First-principles data

Formula & Symmetry & Theory & Result \\
\hline
Cu₄Mn₁₃Al₁₁Te₃₂ & P4̄, No. 81 & a learned potential, quasi-harmonic to first order, at constant pressure, without any electrons' part, on a structure that the potential relaxed and DFT didn't & heat capacity at constant pressure at 300 K by a learned potential 1422 J/(mol K) \\
Sr₂CuAu₄Sn₃ & P4̄m2, No. 115 & r2SCAN & energy above hull 30 meV/atom; cohesive energy 3.62 eV/atom; states at Fermi level 0.33 per eV per atom; unenhanced Sommerfeld coefficient 7.9 mJ/(mol K²); density 9.62 g/cm³; formation energy with spin-orbit coupling -0.538 eV/atom \\
Nb₄SiBi₂ & I4/mcm, No. 140 & r2SCAN & energy above hull 0.0 meV/atom; cohesive energy 5.31 eV/atom; states at Fermi level 0.60 per eV per atom; unenhanced Sommerfeld coefficient 9.94 mJ/(mol K²); density 9.70 g/cm³; formation energy with spin-orbit coupling -0.293 eV/atom \\
Ti₂RuPt & Cmcm, No. 63 & r2SCAN & energy above hull 65 meV/atom; cohesive energy 6.19 eV/atom; states at Fermi level 0.68 per eV per atom; unenhanced Sommerfeld coefficient 6.44 mJ/(mol K²); density 10.78 g/cm³; formation energy with spin-orbit coupling -0.857 eV/atom \\